DFT results

compound & symmetry & theory & remark & result \\
\hline
NiO$_{3}$Zr & R$\bar{3}$ & GAM & other calculations of this phase find no net moment & total magnetic moment per formula unit 2.0 Bohr magnetons \\
AlFeMn & P4/nmm & hybrid DFT (HSE06) & other calculations of this phase find no net moment & total magnetic moment 5.79 μB/formula unit \\
Cu2IrO5 & P1 & DFT (r2SCAN) & - & net moment per formula unit 0.90 μB \\
Al$_{3}$Mn$_{8}$Zn$_{5}$ & Pm$\bar{3}$m & DFT (r2SCAN) & - & total spin moment 28.21 μB per formula unit \\